First-principles data

PET-OMat-S (machine-learned potential) run on orthorhombic Pd5Pt5Ba2 [Cmmm, No. 65] finished: unit cell volume = 473.0 Å³, number of formula units Z = 2
SevenNet-l3i5 (machine-learned potential) run on Y3GaO6 [Cmc21] finished: unit cell volume (Z = 4) = 546.6 Å³
MS1 run on monoclinic ordered Cs1.5K0.5AuAs0.5P0.5 [Pm, No. 6] finished: unit cell volume (8 atoms) = 285.8 Å³
r2SCAN+rVV10 run on monoclinic lanthanum disulphide finished: unit cell volume (Z = 4) = 276.5 Å³
OFR2 run on orthorhombic SnGe5 [Imm2, No. 44] finished: unit cell volume = 292.5 Å³, number of formula units Z = 2, volume per atom = 24.38 Å³
r²SCAN run on Rb2SrZn2S4 [C2/m] finished: unit cell volume = 479.1 Å³, number of atoms in the cell = 18
r²SCAN run on tetragonal Cu3LiRb4F12 [I4/mmm, No. 139] finished: unit cell volume (Z = 2) = 545.6 Å³
PET-OMAD-S (machine-learned potential) run on Al3P2As [Pmn21] finished: unit cell volume (12 atoms) = 254.8 Å³, volume per atom = 21.23 Å³